Simulation summary

compound  symmetry  method  unit-cell volume (Z = 2) [Å³]  volume per atom [Å³]
monoclinic Cu2Ni2PdF10  P21/c, No. 14  r2SCAN+U  353.1  11.77